Computed values

Calculations on Y5AgSi2 (space group I4/mcm) with r2SCAN (remark: metallic, and in good metals electrons carry most of the heat) yield a ratio of bulk modulus to shear modulus of 2.08, a longitudinal elastic wave velocity (vl) of 4.66 km/s, a transverse speed of sound of 2.52 km/s, a Debye sound velocity vD of 2.81 km/s, a θD of 285 K and a lower limit of lattice thermal conductivity of 0.63 W/m·K.
With r2SCAN, we obtain for Mn2FePd8 (space group #12) (remark: metallic, and in good metals electrons carry most of the heat) a ratio of bulk modulus to shear modulus of 2.79, a longitudinal elastic wave velocity (vl) of 4.84 km/s, a transverse speed of sound of 2.38 km/s, a Debye sound velocity vD of 2.67 km/s, a θD of 325 K and a lower limit of lattice thermal conductivity of 0.89 W/m·K.
Calculations on PtTe (space group #131) with r²SCAN+rVV10 yield a ratio of bulk modulus to shear modulus of 6.56, a longitudinal elastic wave velocity (vl) of 3.41 km/s, a transverse speed of sound of 1.21 km/s, a Debye sound velocity vD of 1.38 km/s, a θD of 138 K and a lower limit of lattice thermal conductivity of 0.37 W/m·K.
With r2SCAN, we obtain for La2ZnTi2O8 (space group #115) a ratio of bulk modulus to shear modulus of 2.58, a longitudinal elastic wave velocity (vl) of 6.48 km/s, a transverse speed of sound of 3.28 km/s, a Debye sound velocity vD of 3.67 km/s, a θD of 461 K and a lower limit of lattice thermal conductivity of 1.3 W/m·K.
Calculations on EuFe2Al8 (space group Pbam) with r2SCAN (remark: metallic, and in good metals electrons carry most of the heat) yield a ratio of bulk modulus to shear modulus of 1.30, a longitudinal elastic wave velocity (vl) of 6.48 km/s, a transverse speed of sound of 4.00 km/s, a Debye sound velocity vD of 4.41 km/s, a θD of 516 K and a lower limit of lattice thermal conductivity of 1.2 W/m·K.
Calculations on AuF3 (space group P6122) with r²SCAN+rVV10 yield a ratio of bulk modulus to shear modulus of 2.61, a longitudinal elastic wave velocity (vl) of 2.59 km/s, a transverse speed of sound of 1.30 km/s, a Debye sound velocity vD of 1.46 km/s, a θD of 177 K and a lower limit of lattice thermal conductivity of 0.48 W/m·K.
With r2SCAN, we obtain for Sr3Zn4Ga4 (space group Immm) (remark: metallic, and in good metals electrons carry most of the heat) a ratio of bulk modulus to shear modulus of 1.63, a longitudinal elastic wave velocity (vl) of 4.14 km/s, a transverse speed of sound of 2.40 km/s, a Debye sound velocity vD of 2.67 km/s, a θD of 280 K and a lower limit of lattice thermal conductivity of 0.62 W/m·K.
With r2SCAN, we obtain for Pt9InAl2 (space group #123) (remark: metallic, and in good metals electrons carry most of the heat) a ratio of bulk modulus to shear modulus of 2.84, a longitudinal elastic wave velocity (vl) of 4.45 km/s, a transverse speed of sound of 2.18 km/s, a Debye sound velocity vD of 2.44 km/s, a θD of 294 K and a lower limit of lattice thermal conductivity of 0.80 W/m·K.
With r2SCAN, we obtain for La2Mo2Si2C (space group C2/m) (remark: metallic, and in good metals electrons carry most of the heat) a ratio of bulk modulus to shear modulus of 1.85, a longitudinal elastic wave velocity (vl) of 5.45 km/s, a transverse speed of sound of 3.06 km/s, a Debye sound velocity vD of 3.40 km/s, a θD of 376 K and a lower limit of lattice thermal conductivity of 0.89 W/m·K.
Calculations on Fe3Co (space group #74) with r2SCAN (remark: metallic, and in good metals electrons carry most of the heat) yield a ratio of bulk modulus to shear modulus of 1.96, a transverse speed of sound of 3.48 km/s, a Debye sound velocity vD of 3.88 km/s, a θD of 512 K and a lower limit of lattice thermal conductivity of 1.5 W/m·K.
Calculations on CaBi2RhO6 (space group #14) with r2SCAN yield a ratio of bulk modulus to shear modulus of 1.52, a longitudinal elastic wave velocity (vl) of 4.24 km/s, a transverse speed of sound of 2.51 km/s, a Debye sound velocity vD of 2.78 km/s, a θD of 346 K and a lower limit of lattice thermal conductivity of 0.90 W/m·K.
With r2SCAN, we obtain for MgZn2O3 (space group #9) a ratio of bulk modulus to shear modulus of 3.21, a longitudinal elastic wave velocity (vl) of 6.47 km/s, a transverse speed of sound of 3.04 km/s, a Debye sound velocity vD of 3.42 km/s, a θD of 447 K and a lower limit of lattice thermal conductivity of 1.3 W/m·K.
With r2SCAN, we obtain for MgNiCuIn (space group #216) (remark: metallic, and in good metals electrons carry most of the heat) a ratio of bulk modulus to shear modulus of 2.34, a longitudinal elastic wave velocity (vl) of 4.82 km/s, a transverse speed of sound of 2.52 km/s, a Debye sound velocity vD of 2.82 km/s, a θD of 340 K and a lower limit of lattice thermal conductivity of 0.90 W/m·K.
With r2SCAN, we obtain for YScO2S (space group #99) a ratio of bulk modulus to shear modulus of 2.77, a longitudinal elastic wave velocity (vl) of 6.41 km/s, a transverse speed of sound of 3.17 km/s, a Debye sound velocity vD of 3.56 km/s, a θD of 412 K and a lower limit of lattice thermal conductivity of 1.1 W/m·K.
Calculations on Cs2ZnP2Se6 (space group #2) with r²SCAN+rVV10 yield a ratio of bulk modulus to shear modulus of 2.41, a longitudinal elastic wave velocity (vl) of 2.55 km/s, a transverse speed of sound of 1.32 km/s, a Debye sound velocity vD of 1.47 km/s, a θD of 141 K and a lower limit of lattice thermal conductivity of 0.30 W/m·K.
Calculations on P4ON6 (space group #58) with r2SCAN yield a ratio of bulk modulus to shear modulus of 2.17, a longitudinal elastic wave velocity (vl) of 10.1 km/s, a transverse speed of sound of 5.41 km/s, a Debye sound velocity vD of 6.05 km/s, a θD of 765 K and a lower limit of lattice thermal conductivity of 2.1 W/m·K.
Calculations on Mn3Rh4Si (space group #139) with r2SCAN (remark: metallic, and in good metals electrons carry most of the heat) yield a ratio of bulk modulus to shear modulus of 1.99, a longitudinal elastic wave velocity (vl) of 5.91 km/s, a transverse speed of sound of 3.25 km/s, a Debye sound velocity vD of 3.62 km/s, a θD of 452 K and a lower limit of lattice thermal conductivity of 1.2 W/m·K.
With r2SCAN, we obtain for ErRuSi (space group #62) (remark: metallic, and in good metals electrons carry most of the heat) a ratio of bulk modulus to shear modulus of 2.44, a longitudinal elastic wave velocity (vl) of 4.90 km/s, a transverse speed of sound of 2.52 km/s, a Debye sound velocity vD of 2.82 km/s, a θD of 324 K and a lower limit of lattice thermal conductivity of 0.82 W/m·K.
Calculations on Zn4O(AsO4)2 (space group #14) with r2SCAN yield a ratio of bulk modulus to shear modulus of 2.66, a longitudinal elastic wave velocity (vl) of 5.59 km/s, a transverse speed of sound of 2.80 km/s, a Debye sound velocity vD of 3.14 km/s, a θD of 409 K and a lower limit of lattice thermal conductivity of 1.2 W/m·K.
Calculations on InTiMoO6 (space group P42nm) with r²SCAN+U yield a ratio of bulk modulus to shear modulus of 2.33, a longitudinal elastic wave velocity (vl) of 7.77 km/s, a transverse speed of sound of 4.06 km/s, a Debye sound velocity vD of 4.54 km/s, a θD of 600 K and a lower limit of lattice thermal conductivity of 1.7 W/m·K.
Calculations on Pd17In4Se4 (space group I4/m) with r2SCAN (remark: metallic, and in good metals electrons carry most of the heat) yield a ratio of bulk modulus to shear modulus of 3.01, a longitudinal elastic wave velocity (vl) of 3.87 km/s, a transverse speed of sound of 1.85 km/s, a Debye sound velocity vD of 2.09 km/s, a θD of 242 K and a lower limit of lattice thermal conductivity of 0.64 W/m·K.
Calculations on C2H5O3Re (space group #14) with r²SCAN+rVV10 yield a ratio of bulk modulus to shear modulus of 2.29, a longitudinal elastic wave velocity (vl) of 2.37 km/s, a transverse speed of sound of 1.24 km/s, a Debye sound velocity vD of 1.39 km/s, a θD of 189 K and a lower limit of lattice thermal conductivity of 0.57 W/m·K.
With r²SCAN+rVV10, we obtain for RbMgScTe3 (space group #11) a ratio of bulk modulus to shear modulus of 1.43, a longitudinal elastic wave velocity (vl) of 3.07 km/s, a transverse speed of sound of 1.85 km/s, a Debye sound velocity vD of 2.04 km/s, a θD of 187 K and a lower limit of lattice thermal conductivity of 0.36 W/m·K.
With r2SCAN, we obtain for Nb3MoGa2C2 (space group #156) (remark: metallic, and in good metals electrons carry most of the heat) a ratio of bulk modulus to shear modulus of 1.76, a longitudinal elastic wave velocity (vl) of 6.55 km/s, a transverse speed of sound of 3.73 km/s, a Debye sound velocity vD of 4.14 km/s, a θD of 510 K and a lower limit of lattice thermal conductivity of 1.3 W/m·K.
With r2SCAN, we obtain for TaNi4Ga3 (space group #166) (remark: metallic, and in good metals electrons carry most of the heat) a ratio of bulk modulus to shear modulus of 3.40, a longitudinal elastic wave velocity (vl) of 5.01 km/s, a transverse speed of sound of 2.31 km/s, a Debye sound velocity vD of 2.60 km/s, a θD of 333 K and a lower limit of lattice thermal conductivity of 0.99 W/m·K.
Calculations on MgPtGa4 (space group #63) with r2SCAN (remark: metallic, and in good metals electrons carry most of the heat) yield a ratio of bulk modulus to shear modulus of 2.98, a longitudinal elastic wave velocity (vl) of 3.99 km/s, a transverse speed of sound of 1.92 km/s, a Debye sound velocity vD of 2.16 km/s, a θD of 248 K and a lower limit of lattice thermal conductivity of 0.65 W/m·K.
With r2SCAN, we obtain for SrCa2Zn2 (space group P4/mbm) (remark: metallic, and in good metals electrons carry most of the heat) a ratio of bulk modulus to shear modulus of 2.06, a longitudinal elastic wave velocity (vl) of 3.70 km/s, a transverse speed of sound of 2.01 km/s, a Debye sound velocity vD of 2.24 km/s, a θD of 214 K and a lower limit of lattice thermal conductivity of 0.44 W/m·K.
Calculations on Sr3Pd3Ga (space group C2/m) with r2SCAN (remark: metallic, and in good metals electrons carry most of the heat) yield a ratio of bulk modulus to shear modulus of 2.19, a longitudinal elastic wave velocity (vl) of 3.44 km/s, a transverse speed of sound of 1.83 km/s, a Debye sound velocity vD of 2.05 km/s, a θD of 207 K and a lower limit of lattice thermal conductivity of 0.46 W/m·K.
With r²SCAN+U, we obtain for HfVO4 (space group #13) a ratio of bulk modulus to shear modulus of 2.36, a longitudinal elastic wave velocity (vl) of 6.96 km/s, a transverse speed of sound of 3.62 km/s, a Debye sound velocity vD of 4.05 km/s, a θD of 555 K and a lower limit of lattice thermal conductivity of 1.7 W/m·K.
With r²SCAN+rVV10, we obtain for C28H34CdN6O10 (space group #2) a ratio of bulk modulus to shear modulus of 2.81, a longitudinal elastic wave velocity (vl) of 4.10 km/s, a transverse speed of sound of 2.01 km/s, a Debye sound velocity vD of 2.26 km/s, a θD of 323 K and a lower limit of lattice thermal conductivity of 1.0 W/m·K.
With r2SCAN, we obtain for sodium hexafluorotitanate (Na2TiF6) (space group #150) a ratio of bulk modulus to shear modulus of 2.49, a longitudinal elastic wave velocity (vl) of 4.38 km/s, a transverse speed of sound of 2.24 km/s, a Debye sound velocity vD of 2.51 km/s, a θD of 312 K and a lower limit of lattice thermal conductivity of 0.86 W/m·K.
With r2SCAN, we obtain for BiAuOS (space group #4) a ratio of bulk modulus to shear modulus of 1.95, a longitudinal elastic wave velocity (vl) of 2.10 km/s, a transverse speed of sound of 1.16 km/s, a Debye sound velocity vD of 1.29 km/s, a θD of 139 K and a lower limit of lattice thermal conductivity of 0.32 W/m·K.